DFT results

Within r2SCAN+rVV10, Zr₃Cu₄Ge₂ (#189) is found to have a unit cell volume of 140.9 Å³ and a number of atoms in the cell of 9.

Sc₄InN₅ (#12) was studied in DFT (PBE), where its volume of the conventional unit cell equals 236.8 Å³, its number of atoms in the cell equals 20 and its volume per atom equals 11.84 Å³.

1T'-TaTe2 (C2/m) was studied in r2SCAN+D4, where its unit cell volume equals 486.9 Å³, its number of atoms in the cell equals 18 and its volume per atom equals 27.05 Å³.

Rb4SeTe (R-3m) was studied in PET-OMat-S (machine-learned potential), where its cell volume (hexagonal axes) equals 878.2 Å³, its number of atoms in the cell equals 18 and its volume per atom equals 48.79 Å³.

Within r2SCAN meta-GGA, BaRhNiGa₂ (#119) is found to have a unit cell volume of 206.9 Å³ and a number of formula units Z of 2.

Nb2WSi2 (P4/mbm) was studied in r2SCAN+SOC, where its unit cell volume (10 atoms) equals 152.7 Å³ and its volume per atom equals 15.27 Å³.

LaPd2PtAuAg (Cm) was studied in DFT (PBEsol), where its volume of the conventional unit cell (Z = 2) equals 220.3 Å³.

Fe₂Ni₁₂GaGe (#139) was studied in DFT (PBEsol), where its unit cell volume equals 345.5 Å³ and its number of atoms in the cell equals 32.

Within r2SCAN+rVV10, La₈P₃I₉ (#12) is found to have a unit-cell volume (40 atoms) of 1447 Å³ and a volume per atom of 36.18 Å³.

Within r2SCAN+SOC, BaGe2 (P6/mmm) is found to have a conventional cell volume (3 atoms) of 84.91 Å³ and a volume per atom of 28.30 Å³.

LiFe₄Al₈ (#139) was studied in r2SCAN meta-GGA, where its unit cell volume equals 372.8 Å³ and its number of formula units Z equals 2.

Within r2SCAN meta-GGA, SrBe₂P₂ (#139) is found to have a conventional cell volume (Z = 2) of 168.4 Å³ and a volume per atom of 16.84 Å³.

ZrHf₃O₈ (#21) was studied in SevenNet-l3i5+D3(BJ) (machine-learned potential), where its cell volume equals 339.7 Å³, its number of atoms in the cell equals 24 and its volume per atom equals 14.15 Å³.

Within DFT-LDA, Ni2Ge (Pnma) is found to have a unit-cell volume (Z = 4) of 133.6 Å³.

Mg₄SnPbP₄ (#121) was studied in DFT (PBE), where its cell volume (20 atoms) equals 437.8 Å³.

Within PET-OMat-S (machine-learned potential), CaMgAg (I4mm) is found to have a volume of the unit cell (6 atoms) of 148.7 Å³.

YCu2Ga3 (C2/m) was studied in r2SCAN+rVV10, where its volume of the unit cell equals 589.3 Å³ and its number of atoms in the cell equals 36.

Within rev-vdW-DF2, Po₆Bi₅AsSe₃ (#8) is found to have a unit cell volume of 997.9 Å³ and a number of formula units Z of 2.

LiLuO₂ (#166) was studied in r2SCAN meta-GGA, where its unit cell volume (hexagonal axes, 12 atoms) equals 138.0 Å³.

SrMgSnSe₄ (#43) was studied in BLYP, where its unit cell volume (Z = 32) equals 7159 Å³.

ScZr3Si4 (Imm2) was studied in WC, where its unit cell volume (16 atoms) equals 278.8 Å³.

Mn₂AlPd₉ (#164) was studied in HSE06 hybrid DFT, where its unit cell volume equals 179.1 Å³, its number of formula units Z equals 1 and its volume per atom equals 14.93 Å³.

Within r2SCAN meta-GGA, Sr₂Ru₃O₁₀ (#5) is found to have a cell volume (30 atoms) of 398.1 Å³.

MnFe₂Ni₃ (#10) was studied in MEAM (force field), where its unit cell volume equals 69.39 Å³, its number of atoms in the cell equals 6 and its volume per atom equals 11.57 Å³.